Crystal	Symmetry	Theory	Result
Ge7SiO16	Cmmm	G₀W₀@r²SCAN	theoretical G₀W₀ gap 4.88 eV
Li2BeF4	Pnma	r²SCAN+rVV10	D_calc 2.64 g cm⁻³; E_compound − E_competing phases -4 meV per atom; cohesive energy E_c 4.88 eV atom⁻¹
ordered Sn0.1Si0.7Ge0.2	#8	HSE12	theoretical E_gap 0.97 eV
InAu3Mg5	#193	DFT (r2SCAN)	width of the hyperbolic region 0.00 eV; absorptive part ε_2 of the interband dielectric function averaged from 800 to 2500 nm 57